[r²SCAN] beryllium phosphide (BeP2) (space group C2/c), (110) surface: surface energy per unit area = 1.11 J/m2
[r²SCAN] rhombohedral CdTiO3: ε_inf = 5.18, ionic dielectric constant = 15.4, n = 2.28, Δn = 0.164, optical reflectivity at photon energies below E_g = 0.152, electronic dipole polarizability = 8.21 Å³ per formula unit